At the PET-OMAD-S+D3(BJ) (machine-learned potential) level, WMoS₂Se₂ [#187] shows a volume of the unit cell (6 atoms) of 104.9 Å³. According to HSE06, ZrTi₄HfN₆ [#156] has a volume of the unit cell (12 atoms) of 121.5 Å³. At the r2SCAN level, Ta2ReBe2 [P4/mbm] shows a volume of the unit cell (10 atoms) of 130.2 Å³. At the PBEsol level, CaAg2GeS4 [I222] shows a volume of the unit cell of 335.3 Å³, a number of formula units Z of 2 and a volume per atom of 20.96 Å³. At the PET-MAD-S 1.6 (machine-learned potential) level, Lu2InGaSe6 [P-3m1] shows a volume of the unit cell of 277.5 Å³ and a number of formula units Z of 1. At the r2SCAN level, TbH3 [Fm-3m] shows a volume of the unit cell of 138.6 Å³ and a number of formula units Z of 4. At the r2SCAN level, MgNbPt₆ [#123] shows a volume of the unit cell of 123.2 Å³, a number of atoms in the cell of 8 and a volume per atom of 15.40 Å³. According to SOGGA, Zn₆Te₅O [#6] has a volume of the unit cell (Z = 1) of 294.4 Å³. According to PET-OMat-S (machine-learned potential), Y₂CrTeO₈ [#65] has a volume of the unit cell (24 atoms) of 313.7 Å³. At the HSE06 level, Li₂CdSnSe₂Te₂ [#5] shows a volume of the unit cell of 469.0 Å³ and a number of formula units Z of 2. According to PBEsol, TaCuTe₂ [#11] has a volume of the unit cell of 172.2 Å³ and a number of formula units Z of 2. At the r2SCAN level, NaNbO2 [P-6m2] shows a volume of the unit cell of 43.80 Å³, a number of atoms in the cell of 4 and a volume per atom of 10.95 Å³. At the r²SCAN+rVV10 level, Ca₂RhNi₂ [#71] shows a volume of the unit cell (10 atoms) of 180.8 Å³. At the r2SCAN level, MgCd₂Hg₂Te₅ [#44] shows a volume of the unit cell of 701.0 Å³ and a number of formula units Z of 2. According to HSE06, NaUO₄ [#166] has a volume of the unit cell (hexagonal axes, 18 atoms) of 241.1 Å³. At the MACE-MPA-0 (machine-learned potential) level, Cs₂LiSb [#216] shows a volume of the unit cell of 630.1 Å³, a number of formula units Z of 4 and a volume per atom of 39.38 Å³. At the PBEsol level, MgAl₅ [#10] shows a volume of the unit cell (6 atoms) of 102.8 Å³. At the PBE0 level, Ag₇PbP₃S₁₂ [#14] (remark: it relaxed far from the starting structure) shows a volume of the unit cell of 2087 Å³, a number of atoms in the cell of 92 and a volume per atom of 22.69 Å³. According to MACE-MPA-0 (machine-learned potential), Ni2AgPb [P4/mmm] has a volume of the unit cell of 62.92 Å³ and a number of formula units Z of 1. At the vdW-DF3-opt2 level, Sc2NiCu2 [I4/mmm] shows a volume of the unit cell (10 atoms) of 149.7 Å³ and a volume per atom of 14.97 Å³. At the r²SCAN+rVV10 level, rock-salt InN [#225] shows a volume of the unit cell of 100.6 Å³ and a number of atoms in the cell of 8. According to r²SCAN+rVV10, TiSn₃S₇Te [#156] has a volume of the unit cell (12 atoms) of 279.0 Å³. At the r²SCAN+D3(BJ) level, In₄Sb₄Se₃S [#8] shows a volume of the unit cell of 784.9 Å³ and a number of atoms in the cell of 24. According to PBEsol, Fe₂B [#140] has a volume of the unit cell of 103.4 Å³ and a number of formula units Z of 4.